Simulation summary

| formula | space group | experimental value | method | result |
|---|---|---|---|---|
| CsIrTaO6 | Imma | - | r²SCAN | hole effective mass along c 5.3 m0; b-axis hole effective mass 6.5 m0; hole mass along the a-axis 8.8 m0 |
| orthorhombic Al4GeS7 | Pmn21, no. 31 | - | r²SCAN | hole effective mass along c 1.8 m0; hole mass along the a-axis 6.2 m0; b-axis hole effective mass 10 m0 |
| Li2GeBr4 | Fdd2 | - | r2SCAN+rVV10 | hole effective mass along c 0.92 m0; b-axis hole effective mass 1.6 m0; hole mass along the a-axis 1.7 m0 |
| trigonal LuLiTeS | P3m1, no. 156 | - | r2SCAN+rVV10 | m* of holes parallel to the (001) plane 0.35 m0; hole effective mass along c 4.0 m0 |
| SrCaTe4 | P4/nbm | - | r2SCAN+rVV10 | m* of holes parallel to the (001) plane 0.25 m0; hole effective mass along c 1.5 m0 |
| LiBaYBr6 | P-31c | - | r2SCAN+rVV10 | m* of holes parallel to the (001) plane 11 m0; hole effective mass along c 2.2 m0 |
| monoclinic WInLiF6 | C2/c, no. 15 | - | r2SCAN+U | hole mass m_h at 12 degrees from [10−1] 3.3 m0; hole mass m_h at 29 degrees from [101] 19 m0; b-axis hole effective mass 19 m0 |
| Ra2AmF8 | C2/m | - | r²SCAN | b-axis hole effective mass 2.1 m0 |
| trigonal zinc(II) sulfide | P3m1, no. 156 | ZnS (wurtzite, P63mc): hole mass 1.4 m_e (along c, top valence band (Γ9), approximate); ZnS (α, P63mc): hole mass 0.5 m_e (in the basal plane) | r²SCAN | m* of holes parallel to the (001) plane 1.1 m0; hole effective mass along c 2.3 m0 |
| RbLuP2O7 | P21/c | - | r²SCAN | hole mass m_h at 11 degrees from [101] 10 m0; b-axis hole effective mass 12 m0; hole mass m_h at 18 degrees from [10−1] 34 m0 |
| monoclinic Tm2SmK3S6 | C2/m, no. 12 | - | r2SCAN+rVV10 | hole mass along the a-axis 0.62 m0; b-axis hole effective mass 0.62 m0; m_h* (⊥ ab plane) 3.8 m0 |
| monoclinic MgSrK2Br6 | P21/c, no. 14 | - | r2SCAN+rVV10 | effective mass of holes at 2° to the ab-plane normal 4.0 m0; valence-band hole effective mass at an angle of 2° to a 11 m0; b-axis hole effective mass 14 m0 |
| triclinic C11H11NO4 | P-1, no. 2 | - | r2SCAN+rVV10 | hole mass along the a-axis 2.8 m0; effective mass of holes at 3° to the ab-plane normal 46 m0 |
| orthorhombic Cu3Ba2O5 | Cmmm, no. 65 | - | r²SCAN | hole mass along the a-axis 0.34 m0; b-axis hole effective mass 0.83 m0 |
| Rb2VSe5 | C2 | - | r2SCAN+rVV10 | b-axis hole effective mass 2.1 m0; hole effective mass along c 2.6 m0 |
| K3Nd3US8 | R-3m | - | r2SCAN+rVV10 | m* of holes parallel to the (001) plane 3.3 m0 |